DFT results

PbI2 on In2Se3-up / r2SCAN+rVV10 / interlayer binding energy 10.05 meV/Å² / interfacial distance 3.594 Å / interlayer dipole step -0.103 eV
2D heterostructure WSeS/Sb₂Te₃ / r2SCAN+rVV10 / interlayer binding energy 15.75 meV/Å² / interfacial distance 3.514 Å / interlayer dipole step 0.052 eV
2D heterostructure PtSSe/WSeS / r2SCAN+rVV10 / interlayer binding energy 16.05 meV/Å² / interfacial distance 3.445 Å / interlayer dipole step -0.016 eV
2D heterostructure ZrSeS/MoSeS / r2SCAN+rVV10 / interlayer binding energy 15.3 meV/Å² / interfacial distance 3.38 Å / interlayer dipole step 0.0115 eV
2D heterostructure MoSe₂/GeBi₂Te₄ / r2SCAN+rVV10 / interlayer binding energy 15.58 meV/Å² / interfacial distance 3.582 Å
2D heterostructure PtTe₂/MoSe₂ / r2SCAN+rVV10 / interlayer binding energy 15.80 meV/Å² / interfacial distance 3.615 Å / interlayer dipole step -0.067 eV